ordered W0.75Mo0.25Fe2 in P3m1, no. 156 by r2SCAN meta-GGA → ρλ product along the least favorable axis 16.1 ×10⁻¹⁶ Ω m², charge-current spin polarization P_j -5 %
Ba3ZnO4 in R-3c, no. 167 by r2SCAN+rVV10 → volume 18.4 A^3/atom
Ca4V2O9 in P-3c1, no. 165, hole carriers by r2SCAN+SOC (remark: The holes are so heavy that they may hop rather than move in bands, which the calculation assumes) → S (600 K, doping 1e+18 cm⁻³) 836 μV K⁻¹, S (600 K, doping 1e+19 cm⁻³) 637 μV K⁻¹, S (600 K, doping 1e+20 cm⁻³) 438 μV K⁻¹, S (600 K, doping 1e+21 cm⁻³) 236 μV K⁻¹
zinc-blende HgTe, point defect Zr_Hg, 1 in every 16 substituted by DFT-LDA (remark: doubtful: the moment doesn't fit the electron count, so bands are partly filled on this k-mesh) → net spin magnetisation per cell 0.997 Bohr magnetons, maximum local spin moment 0.452 Bohr magnetons
KLiTeI6 in P312, no. 149 by r2SCAN shifted to the HSE06 gap+SOC → computed optical absorption onset relative to E_g 0.03 eV, photon energy at which the direct absorption coefficient reaches 10 μm⁻¹ 2.24 eV, α_dir(589 nm) 2.1 per μm, theoretical maximum power conversion efficiency of a 0.5 μm thick solar cell from direct absorption 20.2 %
CaCo2In3 in Cmcm by r2SCAN meta-GGA → Ca-3d N(E_F) per eV per Ca atom 0.27, Co-3d N(E_F) per eV per Co atom 0.43, In-5s N(E_F) per eV per In atom 0.042, In-5p N(E_F) per eV per In atom 0.30
TiSi2-type RuAl2, point defect H_i, Δμ at the growth limit of lowest defect ΔH_f by r2SCAN with HSE06 band edges → formation energy E_f of the defect with charge +1 for a Fermi level at the top of the valence band 1.47 eV, formation energy E_f of the defect with charge 0 for a Fermi level at the top of the valence band 2.04 eV
NbRu4Mo5 in P4/mmm, no. 123 by GGA-PBEsol → volume 15.0 A^3/atom
Sr4Au6GaSi in Fmm2 by PET-MAD-S 1.6 (machine-learned potential) (remark: doubtful: the cell and its end members may not have kept one structure) → excess enthalpy over a mechanical mixture of Pmm2 Sr2Au3Ga and Pmm2 Sr2Au3Si 1.319 meV per atom
RaSrCu3AmO7 in Pmm2 by r2SCAN+U (remark: One compound that might be among its lowest competing phases, Ra8Sr2Cu15Am5O35 (structure by analogy, space group Pmm2, with 65 atoms in its primitive cell), went uncalculated, so the energy above the hull may be too low) → distance to the convex hull 88 meV per atom
RhPu2N2 in I4/mmm, no. 139 by r2SCAN meta-GGA → D(E_F) with spin-orbit interaction 0.80 per eV per atom
CaB5O7F3 in Cmc2_1, no. 36 by r2SCAN meta-GGA → bulk modulus divided by modulus of rigidity 1.20, longitudinal wave velocity 6.24 km/s, transverse sound velocity 3.92 km/s, mean acoustic wave velocity 4.32 km/s, Debye temperature T_D 591 K, minimum lattice contribution to the thermal conductivity 1.7 W/(m K)